Simulation summary

tetragonal Ba2RhH4 in I4/mmm, No. 139; DFT-LDA; total magnetic moment: 0.00 μB/formula unit